Simulation summary

Crystal, Symmetry, Functional, Remark, Result
Ti2Co3Al2, R3m, r²SCAN, -, "volume of the conventional unit cell (hexagonal axes, Z = 3) 283.2 Å³"
ScIn2GaO6, R3, DFT-LDA, -, volume of the conventional unit cell (hexagonal axes) 338.6 Å³; number of atoms in the cell 30
RbPH, P1, GGA-PBEsol, -, volume of the conventional unit cell 164.8 Å³; number of atoms in the cell 6
Ba4SrO5, I4/m, HSE, -, volume of the conventional unit cell 407.2 Å³; number of formula units Z 2; volume per atom 20.36 Å³
ordered Mg4Ag3Al0.5In0.5, I4/mmm, PET-OMAD-S (machine-learned potential), -, volume of the conventional unit cell 589.1 Å³; number of atoms in the cell 32
Mo3RuB3, Cmcm, r²SCAN, -, volume of the conventional unit cell (Z = 4) 305.2 Å³
SnPtS4, P2/m, PBE+D3(BJ), -, volume of the conventional unit cell (Z = 1) 120.2 Å³
KO3Br, R3m, MACE-MPA-0 (machine-learned potential), -, volume of the conventional unit cell (hexagonal axes) 290.8 Å³; number of formula units Z 3
Fe5Nb2O12, R3, r2SCAN+rVV10, -, "volume of the conventional unit cell (hexagonal axes, 57 atoms) 623.0 Å³; volume per atom 10.93 Å³"
K2MnBr4, I4/mmm, HSE, not the ground state, volume of the conventional unit cell 472.6 Å³; number of formula units Z 2
HgZnSe2, I-42d, Stillinger-Weber (force field), -, volume of the conventional unit cell 405.2 Å³; number of formula units Z 4
Al3Sn, Pm-3m, vdW-DF2, -, volume of the conventional unit cell (4 atoms) 89.53 Å³
WVSi4C6, P3m1, r²SCAN, -, volume of the conventional unit cell (Z = 1) 131.6 Å³
GdTaO4, P2/c, GGA-PBEsol, -, volume of the conventional unit cell 149.1 Å³; number of atoms in the cell 12
Sn3PbSe2Te2, I4/mmm, optB88-vdW, -, volume of the conventional unit cell (Z = 2) 508.0 Å³
IrCo6Ag5, Cmmm, SevenNet-l3i5 (machine-learned potential), -, volume of the conventional unit cell (24 atoms) 342.0 Å³
Ta2S5, C2/c, MACE-MPA-0 (machine-learned potential), -, volume of the conventional unit cell 612.7 Å³; number of formula units Z 4; volume per atom 21.88 Å³
Bi2Te2S, C2/m, PET-OMAD-S+D3(BJ) (machine-learned potential), -, volume of the conventional unit cell 287.6 Å³; number of formula units Z 2
Ag2BeGeTe4, I-4, r²SCAN, -, volume of the conventional unit cell (Z = 2) 459.0 Å³; volume per atom 28.69 Å³
ordered Cs0.5K0.5TlCl2, P2/m, r2SCAN+rVV10, -, volume of the conventional unit cell (8 atoms) 273.3 Å³
ZrV4N5, Immm, r²SCAN, -, volume of the conventional unit cell (20 atoms) 188.9 Å³
LaCr4N4, I4/m, r2SCAN+rVV10, -, volume of the conventional unit cell 199.8 Å³; number of formula units Z 2
NbNi3, Fmmm, GGA-PBEsol, -, volume of the conventional unit cell (Z = 4) 190.2 Å³
μ-Ta7Fe6, -, GGA-PBEsol, -, "volume of the conventional unit cell (hexagonal axes, Z = 3) 551.5 Å³; volume per atom 14.14 Å³"